At the optB88-vdW level, Sr2CdP2 (Cmc2_1) shows a volume of the conventional unit cell of 548.2 Å³ and a number of formula units Z of 4.
According to DFT-PBEsol, Li2SrTa2S7 (I4/mmm) has a unit-cell volume of 472.3 Å³ and a number of formula units Z of 2.
According to MACE-MPA-0 (machine-learned potential), VInGa3 (R-3m) has a unit cell volume (hexagonal axes) of 308.6 Å³ and a number of atoms in the cell of 15.
At the DFT-PBE level, θ-Al2O3 (C2/m) shows a unit cell volume of 192.7 Å³, a number of atoms in the cell of 20 and a volume per atom of 9.633 Å³.
According to SCAN+rVV10, CsCl-type IrAl has a volume of the unit cell of 25.92 Å³ and a number of atoms in the cell of 2.
According to DFT-r2SCAN, HfRhSi2 (Cmcm) has a unit cell volume of 250.6 Å³ and a number of formula units Z of 4.
At the DFT-PBE level, MoCo2 (Fd-3m) shows a volume of the unit cell (24 atoms) of 290.8 Å³.
At the PBE+U level, ZnVF5 (C2/c) shows a cell volume V of 371.8 Å³ and a number of atoms in the cell of 28.
According to DFT-r2SCAN, Rb2SeO2F4 (I4/mmm) has a unit cell volume of 313.6 Å³ and a number of formula units Z of 2.
At the DFT-PBEsol level, BaAl2O4 (barium aluminate) (Ama2) shows a conventional cell volume of 411.5 Å³, a number of atoms in the cell of 28 and a volume per atom of 14.70 Å³.
According to rVV10, SnMoSe4 (C2/m) has a conventional cell volume (Z = 2) of 294.7 Å³ and a volume per atom of 24.56 Å³.
At the DFT-r2SCAN level, CoFeVO5 (C2/c) shows a cell volume V (Z = 4) of 382.4 Å³.
At the DFT-HSE06 level, TiPtAg (I4mm) shows a unit cell volume of 96.59 Å³, a number of atoms in the cell of 6 and a volume per atom of 16.10 Å³.
According to SevenNet-l3i5 (machine-learned potential), InAlPAs (P3m1) has a unit cell volume of 100.4 Å³ and a number of atoms in the cell of 4.
At the r2SCAN+rVV10 level, AuSbO (P-1) shows a unit cell volume (72 atoms) of 1338 Å³.
At the rev-vdW-DF2 level, CsRbS (Pnma) shows a cell volume V (12 atoms) of 439.1 Å³.
At the DFT-r2SCAN level, In2AsSb (Pmm2) shows a unit cell volume (12 atoms) of 381.4 Å³ and a volume per atom of 31.79 Å³.
At the SCAN+rVV10 level, AuCuHgSnS4 (I-4) shows a cell volume V (Z = 2) of 355.2 Å³ and a volume per atom of 22.20 Å³.
At the r2SCAN+rVV10 level, CsPdBr3 (Pm-3m) shows a unit cell volume (5 atoms) of 143.8 Å³.
According to DFT (LDA), Hf3ZrO8 (P-4m2) has a unit cell volume of 127.2 Å³ and a number of formula units Z of 1.
According to r2SCAN+rVV10, antifluorite potassium hexabromorhenate (Fm-3m) has a unit cell volume of 1094 Å³, a number of formula units Z of 4 and a volume per atom of 30.38 Å³.
At the r2SCAN-L level, Pt2Al3 (P-3m1) shows a unit-cell volume of 80.35 Å³, a number of atoms in the cell of 5 and a volume per atom of 16.07 Å³.
According to r2SCAN+U+rVV10, RbLiMn2Br6 (C2/c) has a unit-cell volume of 1307 Å³ and a number of atoms in the cell of 40.
According to DFT-PBEsol, Zn2SeO (P-4m2) has a unit cell volume (Z = 1) of 65.82 Å³.